Calculated properties

glassy Ta₂O₅–BaO–TiO₂–ZrO₂ (35.1 mol% Ta₂O₅, 25.7 mol% BaO, 23 mol% TiO₂, 16.2 mol% ZrO₂) by r²SCAN+rVV10 (remark: a learned potential made the glass; this method failed its lab check; its conductivities tend to be low) → AF thermal conductivity at 100 K 0.335 W/(m K), AF thermal conductivity at 150 K 0.452 W/(m K), AF thermal conductivity at 200 K 0.538 W/(m K), AF thermal conductivity at 250 K 0.601 W/(m K), AF thermal conductivity at 400 K 0.705 W/(m K), AF thermal conductivity at 500 K 0.739 W/(m K)
tetragonal Cu₂ZnGaTe₄ (I4̄2m), neutral antisite Cu on the Zn sublattice (CuZn), relative to the pure elements, supercell of 32 atoms by GGA-PBEsol → ΔEf 0.76 eV